Al1 In1 O3 (Cmc2$_1$, No. 36) by HSE06+D3(BJ) (remark: doubtful) -> harmonic mean of the directional hole effective masses 1.615 m_e
Be1 Cd1 Hg2 Te4 (I$\bar{4}$2m, No. 121) by HSE06 hybrid DFT -> harmonic mean of the directional hole effective masses 0.178 m_e, ΔE$_{mix}$ vs. I$\bar{4}$2m CdHg$_3$Te$_4$ and I$\bar{4}$2m CdBe$_3$Te$_4$ 4.556 meV per atom
ordered Cd$_2$Se$_{0.5}$S$_{0.5}$Po (I$\bar{4}$, No. 82) by r2SCAN meta-GGA -> harmonic mean of the directional hole effective masses 0.105 m_e, ω$_{max}$(Γ) of the simulation cell 252.0 cm^-1, ΔE$_{mix}$ vs. I$\bar{4}$2d Cd$_2$SPo and I$\bar{4}$2d Cd$_2$SePo 0.591 meV per atom
Mg2ZrSnO6 (R3) by TPSS (remark: doubtful) -> harmonic mean of the directional hole effective masses 2.863 m_e
Ag2 I6 In1 Y1 (R3, No. 146) by DFT (PBEsol) -> harmonic mean of the directional hole effective masses 1.061 m_e, G$_{VRH}$ 5.97 GPa, VRH-averaged elastic modulus E 16.59 GPa, elastic stiffness coefficient c$_{11}$ 32.71 GPa, elastic stiffness coefficient c$_{12}$ 21.77 GPa, elastic stiffness coefficient c$_{13}$ 20.75 GPa
C6 Co1 Cs2 K1 N6 (Fm$\bar{3}$m, No. 225) by rSCAN (remark: doubtful) -> harmonic mean of the directional hole effective masses 6.701 m_e
AuTaBr6 (R-3), at 8 GPa by r2SCAN meta-GGA (remark: doubtful) -> harmonic mean of the directional hole effective masses 0.486 m_e
Cs2 F2 I4 V1 (I4/mmm, No. 139) by r2SCAN meta-GGA -> harmonic mean of the directional hole effective masses 0.938 m_e, maximum atom-resolved spin moment 1.000 μ_B
Sr2BiSbO6 (R-3), on the lattice of Ca2BiSbO6 by DFT (PBEsol) (remark: doubtful) -> harmonic mean of the directional hole effective masses 1.063 m_e
ordered In$_{0.75}$Al$_{0.25}$Sb$_{0.5}$As$_{0.5}$ (Pmm2, No. 25) by r2SCAN meta-GGA (remark: doubtful: the gap is so narrow that the bands may be inverted) -> harmonic mean of the directional hole effective masses 0.062 m_e
Ca2AuN (R3m) by mTASK (remark: doubtful) -> harmonic mean of the directional hole effective masses 4.185 m_e
MgPb3Se2Te2 (Cmm2) by PBEsol+U (remark: doubtful) -> harmonic mean of the directional hole effective masses 0.142 m_e